Computed values

Ag1 Bi6 Pt1 [R-3] by r2SCAN+rVV10 → mean Pt Bader volume 24.4 Å3, mean Ag Bader volume 22.8 Å3, mean Bi Bader volume 29.9 Å3